Computed values

alpha-quartz SiO2 [P3221], C on Si's site next to Sn on Si's site / PBE0 (remark: the host may rearrange around C_Si–Sn_Si(-1)) / transition level above valence band (0/-1): 6.23 eV
YCuTe2 [P3m1], Mg on Y's site / HSE06 hybrid DFT / transition level above valence band (0/-1): 0.02 eV / transition level below conduction band (0/-1): 1.10 eV
Cs3Pr2PmS6 [C2/m], Ba on Cs's site, site 4g at 0 0.33 0 / HSE06 hybrid DFT (remark: 4f levels left out) / transition level above valence band (+1/0): 2.96 eV / transition level below conduction band (+1/0): 0.04 eV
titanite-type CaAlTaO₅, N_O center, site 4e at 0 0.07 0.25 / r2SCAN with HSE06 band edges (remark: further charges may be stable) / transition level above valence band (+3/+2): 1.38 eV / transition level below conduction band (+3/+2): 4.16 eV / transition level above valence band (+2/0): 1.77 eV / transition level below conduction band (+2/0): 3.77 eV / transition level above valence band (0/-1): 2.22 eV / transition level below conduction band (0/-1): 3.33 eV
B3 aluminium arsenide, Ge_As center / r2SCAN with HSE06 band edges / transition level above valence band (0/-1): 0.64 eV / transition level below conduction band (0/-1): 1.45 eV
hexagonal lanthanum(III) oxide, Zr_La center / r2SCAN with HSE06 band edges (remark: further charges may be stable) / transition level above valence band (+1/-1): 4.71 eV / transition level below conduction band (+1/-1): 0.58 eV
Ba₂LaBiO₆ [C2/m], K_Ba center / DD-RSH-CAM / transition level above valence band (+2/+1): 1.41 eV / transition level below conduction band (+2/+1): 3.22 eV / transition level above valence band (+1/-1): 1.61 eV / transition level below conduction band (+1/-1): 3.02 eV
ordered In₀.₇₅Ga₀.₂₅N [Cm], Inᵢ center / HSE06 hybrid DFT (remark: further charges may be stable) / transition level above valence band (+3/+2): 0.96 eV / transition level below conduction band (+3/+2): 0.06 eV / transition level above valence band (+2/+1): 0.99 eV / transition level below conduction band (+2/+1): 0.03 eV / transition level above valence band (+1/0): 1.02 eV / transition level below conduction band (+1/0): 0.00 eV
barium tetragermanate [P321], Hᵢ center / r2SCAN with HSE06 band edges (remark: further charges may be stable) / transition level above valence band (+1/-1): 4.34 eV / transition level below conduction band (+1/-1): 0.86 eV
Bi4Se3S3 [Pmc21], Bi vacancy, site 2a at 0 0.09 0 / r2SCAN+rVV10 with HSE06 band edges / transition level above valence band (+3/+1): 0.44 eV / transition level below conduction band (+3/+1): 1.24 eV / transition level above valence band (+1/-3): 0.79 eV / transition level below conduction band (+1/-3): 0.89 eV
caesium hexachlorogermanate [Fm3̄m], Ga_Ge center / HSE06 hybrid DFT (remark: further charges may be stable) / transition level above valence band (+1/-1): 1.33 eV / transition level below conduction band (+1/-1): 2.14 eV
monoclinic ZrO2 [P21/c], Sc on Zr's site next to Si on Zr's site / HSE06 hybrid DFT (remark: the host may rearrange around Sc_Zr–Si_Zr(+1); the host may rearrange around Sc_Zr–Si_Zr(+2)) / transition level above valence band (+2/+1): 0.37 eV / transition level below conduction band (+2/+1): 4.84 eV
BeCN₂ [I4̄2d], Cu_Be center / DD-RSH-CAM / transition level above valence band (+1/0): 0.26 eV / transition level below conduction band (+1/0): 6.99 eV / transition level above valence band (0/-1): 3.99 eV / transition level below conduction band (0/-1): 3.26 eV
ordered In₀.₅Ga₀.₅N [I4̄2d], Mg_Ga center / HSE06 hybrid DFT / transition level above valence band (0/-1): 0.04 eV / transition level below conduction band (0/-1): 1.45 eV
diamond cubic Si [Fd-3m], vacancy of Si next to interstitial H / r2SCAN meta-GGA / transition level above valence band (+1/0): 0.06 eV / transition level above valence band (0/-1): 0.54 eV
chalcopyrite ZnSiSb₂, P_Si center / HSE06 hybrid DFT / transition level above valence band (+1/0): 0.78 eV / transition level below conduction band (+1/0): 0.40 eV / transition level above valence band (0/-1): 1.00 eV / transition level below conduction band (0/-1): 0.17 eV
beta-Si3N4 [P63/m], Hf on Si's site next to P on Si's site / HSE06 hybrid DFT (remark: some electrons of Hf_Si–P_Si(-5) may be the host's own; Hf_Si–P_Si(-5) may not be converged) / transition level above valence band (-3/-5): 5.34 eV / transition level below conduction band (-3/-5): 0.43 eV
CaB₂C₂ [I4/mcm], Li_Ca center / DD-RSH-CAM / transition level above valence band (0/-1): 0.02 eV / transition level below conduction band (0/-1): 0.92 eV
AgCuHgGeS4 [I-4], Ag vacancy / DD-RSH-CAM / transition level above valence band (0/-1): 0.04 eV / transition level below conduction band (0/-1): 1.29 eV
X2-lutetium orthosilicate [C2/c], As_Si center / r2SCAN with HSE06 band edges / transition level above valence band (+1/-1): 4.00 eV / transition level below conduction band (+1/-1): 2.26 eV / transition level above valence band (-1/-3): 5.34 eV / transition level below conduction band (-1/-3): 0.91 eV
3C-gallium(III) phosphide, Mg_Ga–V_Ga complex / HSE06 hybrid DFT (remark: Mg_Ga–v_Ga(-1) can rearrange into a lower defect; Mg_Ga–v_Ga can rearrange into a lower defect) / transition level above valence band (-1/-2): 0.75 eV / transition level below conduction band (-1/-2): 1.49 eV
wurtzite gallium(III) nitride, Sc_Ga–V_N complex / HSE06 hybrid DFT / transition level above valence band (0/-1): 3.10 eV / transition level below conduction band (0/-1): 0.10 eV
bismuth diselenide [C2/m], As_Se center, site 4i at 0.39 0 0.93 / r2SCAN+rVV10 with HSE06 band edges / transition level above valence band (+3/-1): 0.39 eV / transition level below conduction band (+3/-1): 0.64 eV
ScInS₂ [R3̄m], Sᵢ center / HSE06 hybrid DFT (remark: further charges may be stable) / transition level above valence band (0/-2): 0.51 eV / transition level below conduction band (0/-2): 0.33 eV